Computed values

r2SCAN+rVV10 gives PtV2Te6 (C2/m) a plasma frequency of 1.27 eV, a rms Fermi velocity of 2.59 ×10⁵ m/s, a resistivity times mean free path of 86.2 ×10⁻¹⁶ Ω m², a lowest plasma frequency of 0.73 eV, a highest plasma frequency of 1.50 eV and a resistivity times mean free path along best axis of 61.0 ×10⁻¹⁶ Ω m².
r2SCAN+rVV10 gives S4 Se2 Ti3 (No. 156) a plasma frequency of 1.27 eV, a rms Fermi velocity of 3.18 ×10⁵ m/s, a resistivity times mean free path of 117 ×10⁻¹⁶ Ω m², a lowest plasma frequency of 0.36 eV, a highest plasma frequency of 1.53 eV and a resistivity times mean free path along best axis of 83.7 ×10⁻¹⁶ Ω m².
DFT (r2SCAN) predicts that C1 Gd2 I1 (No. 194) has a plasma frequency of 2.19 eV, a rms Fermi velocity of 4.05 ×10⁵ m/s, a resistivity times mean free path of 45.8 ×10⁻¹⁶ Ω m², a lowest plasma frequency of 1.24 eV, a highest plasma frequency of 2.53 eV and a resistivity times mean free path along best axis of 34.8 ×10⁻¹⁶ Ω m².
DFT (r2SCAN) gives Sc4RhCu2Ag (R-3m) a plasma frequency of 4.79 eV, a rms Fermi velocity of 4.64 ×10⁵ m/s, a resistivity times mean free path of 10.5 ×10⁻¹⁶ Ω m², a lowest plasma frequency of 4.58 eV, a highest plasma frequency of 4.90 eV and a resistivity times mean free path along best axis of 10.1 ×10⁻¹⁶ Ω m².
DFT (r2SCAN) gives B10 Fe1 Th2 (No. 55) a plasma frequency of 3.22 eV, a rms Fermi velocity of 4.22 ×10⁵ m/s, a resistivity times mean free path of 21.3 ×10⁻¹⁶ Ω m², a lowest plasma frequency of 2.75 eV, a highest plasma frequency of 3.83 eV and a resistivity times mean free path along best axis of 16.1 ×10⁻¹⁶ Ω m².
DFT (r2SCAN) predicts that Al1 Ir3 Sc2 (No. 65) has a plasma frequency of 2.05 eV, a rms Fermi velocity of 5.51 ×10⁵ m/s, a resistivity times mean free path of 70.5 ×10⁻¹⁶ Ω m², a lowest plasma frequency of 1.61 eV, a highest plasma frequency of 2.68 eV and a resistivity times mean free path along best axis of 44.6 ×10⁻¹⁶ Ω m².
DFT (r2SCAN) gives Ca1 Ge3 (No. 166) a plasma frequency of 5.50 eV, a rms Fermi velocity of 8.00 ×10⁵ m/s, a resistivity times mean free path of 14.7 ×10⁻¹⁶ Ω m², a lowest plasma frequency of 4.11 eV, a highest plasma frequency of 7.55 eV and a resistivity times mean free path along best axis of 9.17 ×10⁻¹⁶ Ω m².
DFT (r2SCAN) predicts that B1 Bi2 Pd8 (No. 12) has a plasma frequency of 4.13 eV, a rms Fermi velocity of 5.32 ×10⁵ m/s, a resistivity times mean free path of 16.5 ×10⁻¹⁶ Ω m², a lowest plasma frequency of 3.27 eV, a highest plasma frequency of 5.40 eV and a resistivity times mean free path along best axis of 10.5 ×10⁻¹⁶ Ω m².
DFT (r2SCAN) predicts that Au1 Ni1 V6 (No. 200) has a plasma frequency of 2.46 eV, a rms Fermi velocity of 1.77 ×10⁵ m/s and a resistivity times mean free path of 16.2 ×10⁻¹⁶ Ω m².
DFT (r2SCAN) predicts that Ca2AlTiO6 (P21/c) has a plasma frequency of 1.75 eV, a rms Fermi velocity of 1.77 ×10⁵ m/s, a resistivity times mean free path of 30.7 ×10⁻¹⁶ Ω m², a lowest plasma frequency of 1.71 eV, a highest plasma frequency of 1.81 eV and a resistivity times mean free path along best axis of 27.6 ×10⁻¹⁶ Ω m².
DFT (r2SCAN) gives Pt4 Rh1 V5 (No. 123) a plasma frequency of 4.15 eV, a rms Fermi velocity of 3.84 ×10⁵ m/s, a resistivity times mean free path of 11.8 ×10⁻¹⁶ Ω m², a lowest plasma frequency of 3.83 eV, a highest plasma frequency of 4.30 eV and a resistivity times mean free path along best axis of 10.7 ×10⁻¹⁶ Ω m².
DFT (r2SCAN) predicts that Ag1 Au1 Pd2 Sc4 (No. 166) has a plasma frequency of 5.48 eV, a rms Fermi velocity of 5.55 ×10⁵ m/s, a resistivity times mean free path of 9.68 ×10⁻¹⁶ Ω m², a lowest plasma frequency of 5.32 eV, a highest plasma frequency of 5.56 eV and a resistivity times mean free path along best axis of 9.41 ×10⁻¹⁶ Ω m².
DFT (r2SCAN) predicts that Er1 Mn2 (No. 194) has a plasma frequency of 1.04 eV, a rms Fermi velocity of 1.05 ×10⁵ m/s, a resistivity times mean free path of 51.2 ×10⁻¹⁶ Ω m², a lowest plasma frequency of 0.98 eV, a highest plasma frequency of 1.07 eV and a resistivity times mean free path along best axis of 49.5 ×10⁻¹⁶ Ω m².
DFT (r2SCAN) gives Cu4 Sc1 Ti1 (No. 123) a plasma frequency of 3.14 eV, a rms Fermi velocity of 4.68 ×10⁵ m/s, a resistivity times mean free path of 24.4 ×10⁻¹⁶ Ω m², a lowest plasma frequency of 1.41 eV, a highest plasma frequency of 3.71 eV and a resistivity times mean free path along best axis of 17.7 ×10⁻¹⁶ Ω m².
DFT (r2SCAN) predicts that Fe1 Ti3 (No. 63) has a plasma frequency of 2.37 eV, a rms Fermi velocity of 1.68 ×10⁵ m/s, a resistivity times mean free path of 16.2 ×10⁻¹⁶ Ω m², a lowest plasma frequency of 1.54 eV, a highest plasma frequency of 3.44 eV and a resistivity times mean free path along best axis of 8.47 ×10⁻¹⁶ Ω m².
DFT (r2SCAN) gives Ni3 Zr1 (No. 166) a plasma frequency of 2.36 eV, a rms Fermi velocity of 2.87 ×10⁵ m/s, a resistivity times mean free path of 36.4 ×10⁻¹⁶ Ω m², a lowest plasma frequency of 2.22 eV, a highest plasma frequency of 2.63 eV and a resistivity times mean free path along best axis of 24.3 ×10⁻¹⁶ Ω m².
DFT (r2SCAN) predicts that Be1 Ce2 Pt4 Si3 (No. 115) has a plasma frequency of 2.93 eV, a rms Fermi velocity of 2.87 ×10⁵ m/s, a resistivity times mean free path of 18.4 ×10⁻¹⁶ Ω m², a lowest plasma frequency of 1.40 eV, a highest plasma frequency of 3.45 eV and a resistivity times mean free path along best axis of 13.7 ×10⁻¹⁶ Ω m².
DFT (r2SCAN) predicts that C4 Hf2 Nb1 Sc1 (No. 10) has a plasma frequency of 3.36 eV, a rms Fermi velocity of 6.15 ×10⁵ m/s, a resistivity times mean free path of 27.8 ×10⁻¹⁶ Ω m², a lowest plasma frequency of 3.27 eV, a highest plasma frequency of 3.50 eV and a resistivity times mean free path along best axis of 25.2 ×10⁻¹⁶ Ω m².
DFT (r2SCAN) gives Sc2CrZrS6 (R3) a plasma frequency of 1.36 eV, a rms Fermi velocity of 2.20 ×10⁵ m/s, a resistivity times mean free path of 62.0 ×10⁻¹⁶ Ω m², a lowest plasma frequency of 1.22 eV, a highest plasma frequency of 1.59 eV and a resistivity times mean free path along best axis of 46.2 ×10⁻¹⁶ Ω m².
DFT (r2SCAN) gives AlB2-type vanadium diboride a plasma frequency of 6.17 eV, a rms Fermi velocity of 5.30 ×10⁵ m/s, a resistivity times mean free path of 7.28 ×10⁻¹⁶ Ω m², a lowest plasma frequency of 5.81 eV, a highest plasma frequency of 6.83 eV and a resistivity times mean free path along best axis of 6.18 ×10⁻¹⁶ Ω m².
DFT (r2SCAN) gives Mg1 Zr3 (No. 123) a plasma frequency of 4.15 eV, a rms Fermi velocity of 3.95 ×10⁵ m/s, a resistivity times mean free path of 12.0 ×10⁻¹⁶ Ω m², a lowest plasma frequency of 3.42 eV, a highest plasma frequency of 4.47 eV and a resistivity times mean free path along best axis of 10.3 ×10⁻¹⁶ Ω m².
DFT (r2SCAN) predicts that Cu1 Sb5 Ti10 (No. 97) has a plasma frequency of 2.10 eV, a rms Fermi velocity of 2.17 ×10⁵ m/s, a resistivity times mean free path of 26.6 ×10⁻¹⁶ Ω m², a lowest plasma frequency of 1.42 eV, a highest plasma frequency of 3.03 eV and a resistivity times mean free path along best axis of 14.0 ×10⁻¹⁶ Ω m².
DFT (r2SCAN) predicts that Ir2 Mg2 Nb1 (No. 65) has a plasma frequency of 5.11 eV, a rms Fermi velocity of 5.68 ×10⁵ m/s, a resistivity times mean free path of 11.6 ×10⁻¹⁶ Ω m², a lowest plasma frequency of 4.81 eV, a highest plasma frequency of 5.46 eV and a resistivity times mean free path along best axis of 10.7 ×10⁻¹⁶ Ω m².
DFT (r2SCAN) gives Ba3 Ga2 Pt4 (No. 12) a plasma frequency of 2.83 eV, a rms Fermi velocity of 4.52 ×10⁵ m/s, a resistivity times mean free path of 29.8 ×10⁻¹⁶ Ω m², a lowest plasma frequency of 1.82 eV, a highest plasma frequency of 3.77 eV and a resistivity times mean free path along best axis of 18.2 ×10⁻¹⁶ Ω m².